Crystal	Space group	System	Theory	Remark	Result
Y6CrBi2	P-62m	-	r2SCAN+rVV10	-	mean Bader atomic volume of yttrium 21.5 Å3; mean Bader atomic volume of chromium 41.5 Å3; mean Bader atomic volume of bismuth 45.3 Å3
baddeleyite TiO2	-	C substituting for O (C(O)), 4e Wyckoff site, (x, y, z) = (0.05, 0.74, 0.54)	r2SCAN with HSE06 band edges	-	emission bandwidth at 300 K for hole capture by a center of charge -2 0.51 eV
Sr3PtBi3	C2/m	-	r2SCAN+rVV10	-	mean Bader atomic volume of strontium 21.3 Å3; mean Bader atomic volume of platinum 31.0 Å3; mean Bader atomic volume of bismuth 42.7 Å3
Ba2Pd7	R-3m	-	DFT (r2SCAN)	-	E_f -0.46 eV atom⁻¹
C14H9ClN4O2	P2_1	-	r2SCAN+rVV10	-	number of electrons in occupied 2p states per N atom 2.8; occupied N 2p band centre relative to the VBM -5.43 eV; number of electrons in occupied 3p states per Cl atom 5.1; occupied Cl 3p band centre relative to the VBM -3.03 eV
Ag2AlBS4	I-4	Ni substituting for Al (Ni(Al))	r2SCAN with HSE06 band edges	-	no-phonon line energy for electron trapping by the defect in charge state 0 2.07 eV; reorganisation energy λ for electron capture by a centre of charge 0 0.21 eV; average phonon energy for electron capture in charge state 0 45 meV; lower-bound Huang-Rhys factor for capture of an electron by the defect with charge 0 4.6; classical electron capture barrier for charge state 0 4.22 eV; luminescence band maximum for radiative capture of an electron by the defect with charge 0 1.87 eV
Na2Sb(SO4)F3	Cmce	-	DFT (r2SCAN)	-	Sb-site Vzz -31.9 ×10²¹ V/m²; quadrupole asymmetry parameter for antimony 0.29; modulus of the antimony nuclear quadrupole coupling e²Qq/h 419 MHz; highest Sb NQR frequency 124 MHz; S-site Vzz 1.09 ×10²¹ V/m²; quadrupole asymmetry parameter for sulfur 0.84
Zr2VFe3	R-3m	at 16 GPa	DFT (r2SCAN)	doubtful	lowest zone-center optical phonon frequency (negative if imaginary) 172.8 cm-1